hexagonal LiAgC2 [P-6m2] by r²SCAN → volume of the conventional unit cell (4 atoms) 65.54 Å³
marcasite iron ditelluride [Pnnm] by GGA-PBE → volume of the conventional unit cell (6 atoms) 127.5 Å³
Nb7Co6 μ phase by SevenNet-0 (machine-learned potential) → volume of the conventional unit cell (hexagonal axes, Z = 3) 566.3 Å³, volume per atom 14.52 Å³
hexagonal InAlO3 [P63/mmc] by LDA → volume of the conventional unit cell (Z = 2) 106.7 Å³
Rb2LiPbI5 [Cmc21] by r2SCAN+rVV10 → volume of the conventional unit cell (36 atoms) 1463 Å³, volume per atom 40.63 Å³
cubic CaLaAl2O6 [Fm-3m] by GGA-PBE → volume of the conventional unit cell 433.8 Å³, number of formula units Z 4, volume per atom 10.85 Å³
LuMnF6 [I4/mmm] by r2SCAN+U → volume of the conventional unit cell (16 atoms) 267.8 Å³, volume per atom 16.74 Å³
tetragonal TiV [I41/amd] by MACE-MPA-0 (machine-learned potential) → volume of the conventional unit cell (Z = 8) 238.4 Å³
rhombohedral InGa4N2As3 [R3m] by optPBE-vdW → volume of the conventional unit cell (hexagonal axes, 30 atoms) 599.4 Å³
trigonal SnMo4S3Se7 [P3m1] by rVV10 → volume of the conventional unit cell (15 atoms) 321.5 Å³, volume per atom 21.44 Å³
cubic TiMn4Sn [F-43m] by r²SCAN → volume of the conventional unit cell 350.4 Å³, number of atoms in the cell 24
rhombohedral ZnInSbSe [R3m] by r2SCAN+rVV10 → volume of the conventional unit cell (hexagonal axes, Z = 3) 346.2 Å³
orthorhombic Ga2AlAs3 [Imm2] by GGA-PBE → volume of the conventional unit cell 286.2 Å³, number of atoms in the cell 12
monoclinic Al2S2Se [C2/m] by PET-MAD-S 1.6+D3(BJ) (machine-learned potential) → volume of the conventional unit cell (Z = 4) 419.9 Å³
AuSbAsBr [R3m] by PET-OMAD-S+D3(BJ) (machine-learned potential) → volume of the conventional unit cell (hexagonal axes) 327.7 Å³, number of formula units Z 3
tetragonal Nb2VN3 [I4/mmm] by PET-OMat-S (machine-learned potential) → volume of the conventional unit cell 126.4 Å³, number of atoms in the cell 12
rhombohedral Ba2PdSe [R-3m] by PET-OMat-S (machine-learned potential) → volume of the conventional unit cell (hexagonal axes) 440.1 Å³, number of formula units Z 3
NaNbTeS [P21/m] by r²SCAN → volume of the conventional unit cell 179.3 Å³, number of formula units Z 2
monoclinic MgAl2ZrN4 [Pc] by r²SCAN → volume of the conventional unit cell 193.3 Å³, number of atoms in the cell 16
orthorhombic Pt3Cd3Ga2 [Pmm2] by GGA-PBE → volume of the conventional unit cell 148.3 Å³, number of atoms in the cell 8
tetragonal SrBeS2 [I-42d] by HSE → volume of the conventional unit cell 322.6 Å³, number of atoms in the cell 16
tetragonal BaRhCu2Al2 [P4/nmm] by r²SCAN → volume of the conventional unit cell (Z = 2) 254.9 Å³, volume per atom 21.24 Å³
monoclinic SrCa2PuSe4 [P2/m] by r2SCAN+rVV10 → volume of the conventional unit cell 216.2 Å³, number of formula units Z 1
trigonal Y2CuAgGa2 [P3m1] by r²SCAN → volume of the conventional unit cell (Z = 1) 120.8 Å³
hexagonal TaSb [P-6m2] by r²SCAN → volume of the conventional unit cell 42.02 Å³, number of atoms in the cell 2, volume per atom 21.01 Å³
Fe2Ge3 [R-3c] by r²SCAN → volume of the conventional unit cell (hexagonal axes) 466.5 Å³, number of formula units Z 6
rhombohedral RbK4AgSb2 [R-3m] by r²SCAN → volume of the conventional unit cell (hexagonal axes, 24 atoms) 911.1 Å³
tetragonal Fe3Ni2 [I4/mmm] by GGA-PBEsol → volume of the conventional unit cell 108.3 Å³, number of formula units Z 2, volume per atom 10.83 Å³
monoclinic HgZn2Te3 [Cc] by HSE → volume of the conventional unit cell 742.3 Å³, number of atoms in the cell 24
cubic Al4AsN3 [P-43m] by r²SCAN → volume of the conventional unit cell (8 atoms) 103.9 Å³, volume per atom 12.99 Å³
orthorhombic NbTe5 [Cmcm] by r2SCAN+rVV10 → volume of the conventional unit cell (Z = 4) 773.8 Å³, volume per atom 32.24 Å³
tetragonal Co4Ni2AlIn5 [I4/mmm] by HISS (remark: doubtful: the cells may be in different spin or electronic states, so their differences needn't come from the stated change) → volume of the conventional unit cell (24 atoms) 335.4 Å³, volume per atom 13.98 Å³